Computed values

We ran GGA-PBE on orthorhombic LiBr·H2O (Pmma, #51) and found that its unit cell volume (Z = 2) is 132.7 Å³.
When trigonal Pb2SnSTe2 (P3m1, #156) is calculated with HISS, the unit cell volume (Z = 1) is 186.5 Å³.
We ran r²SCAN on cubic Mn2Ge (F-43m, #216) and found that its conventional cell volume (12 atoms) is 197.8 Å³ and its volume per atom is 16.48 Å³.
We ran r²SCAN on HfScInAl (I4/mmm) and found that its volume of the unit cell (Z = 4) is 324.3 Å³.
We ran r²SCAN on tetragonal Zr2TiN4 (P4122, #91) and found that its conventional cell volume (28 atoms) is 353.4 Å³ and its volume per atom is 12.62 Å³.
We ran LDA on In3GaPAs3 (Pm) and found that its conventional cell volume is 204.3 Å³, its number of formula units Z is 1 and its volume per atom is 25.54 Å³.
We ran r2SCAN+D3(BJ) on orthorhombic germanium(IV) sulfide (Ibam, #72) and found that its unit-cell volume is 310.0 Å³ and its number of formula units Z is 4.
When trigonal Eu2AsH2 (P-3m1, #164) is calculated with r²SCAN, the cell volume is 101.8 Å³ and the number of atoms in the cell is 5.
When VTi3Si2Ge2 (Pm) is calculated with vdW-DF-cx, the conventional cell volume is 119.7 Å³ and the number of formula units Z is 1.
We ran Stillinger-Weber (force field) on monoclinic CdZnSe2 (Cm, #8) and found that its cell volume is 401.6 Å³ and its number of formula units Z is 4.
When CBr3F (Pnma) is calculated with PET-MAD-S 1.6+D3(BJ) (machine-learned potential), the unit-cell volume is 511.1 Å³ and the number of atoms in the cell is 20.
When trigonal Y2TaTe5 (P312, #149) is calculated with r2SCAN+rVV10, the unit cell volume (Z = 4) is 1043 Å³.
When monoclinic Zn3Hg5Se4Te4 (Cm, #8) is calculated with AM05, the cell volume V is 959.6 Å³, the number of formula units Z is 2 and the volume per atom is 29.99 Å³.
When orthorhombic Co2SiB2 (Cmmm, #65) is calculated with r²SCAN, the unit cell volume (10 atoms) is 83.80 Å³.
When trigonal Cd4Hg2STe5 (P3m1, #156) is calculated with r2SCAN+D3(BJ)-ATM, the unit cell volume is 398.2 Å³ and the number of atoms in the cell is 12.
When rhombohedral Zr2Re3Fe (R-3m, #166) is calculated with r²SCAN, the unit cell volume (hexagonal axes, Z = 3) is 302.9 Å³.
When UTa3C2N2 (P-3m1) is calculated with r²SCAN, the cell volume V is 93.92 Å³ and the number of atoms in the cell is 8.
We ran GGA-PBE on trigonal InBPSb (P3m1, #156) and found that its unit cell volume (12 atoms) is 249.6 Å³.
When tetragonal MgCu2SnS4 (P-42m, #111) is calculated with HSE, the unit cell volume (8 atoms) is 166.4 Å³.
When trigonal CaMg2Sb2 (P-3m1, #164) is calculated with PET-OMAD-S (machine-learned potential), the conventional cell volume is 138.4 Å³ and the number of formula units Z is 1.
When cubic K3BiCl6 (Fm-3m, #225) is calculated with LDA, the volume of the conventional unit cell (40 atoms) is 1277 Å³.
We ran r²SCAN on GdCuF6 (I4/m) and found that its unit cell volume is 260.3 Å³ and its number of formula units Z is 2.
When SnP4O11 (P21/c) is calculated with r²SCAN, the unit cell volume is 988.2 Å³, the number of formula units Z is 4 and the volume per atom is 15.44 Å³.
When B2 cobalt monoaluminide is calculated with GGA-PBEsol, the volume of the unit cell is 22.48 Å³ and the number of formula units Z is 1.
When orthorhombic LaNi4Pt (Cmmm, #65) is calculated with GGA-PBEsol, the conventional cell volume is 176.3 Å³ and the number of atoms in the cell is 12.
We ran r²SCAN on monoclinic HfZr2C2 (C2/c, #15) and found that its unit cell volume (20 atoms) is 309.6 Å³.
When hexagonal VNb2N3 (P-6m2, #187) is calculated with GGA-PBEsol, the cell volume is 59.56 Å³ and the number of formula units Z is 1.
When α-cristobalite-like carbon dioxide is calculated with GGA-PBEsol, the unit cell volume is 90.81 Å³ and the number of formula units Z is 4.
When rhombohedral TlFeO2 (R-3c, #167) is calculated with r2SCAN+U, the unit-cell volume (hexagonal axes, 48 atoms) is 774.7 Å³.
We ran GGA-PBEsol on trigonal carborundum (P3m1, #156) and found that its cell volume V is 103.4 Å³, its number of formula units Z is 5 and its volume per atom is 10.34 Å³.
When monoclinic HfW3Ge2Si6 (Cm, #8) is calculated with PET-MAD-S 1.6 (machine-learned potential), the volume of the unit cell (Z = 2) is 344.1 Å³.
When monoclinic Ni11Be7P2 (C2/m, #12) is calculated with r²SCAN, the cell volume V is 372.0 Å³, the number of formula units Z is 2 and the volume per atom is 9.300 Å³.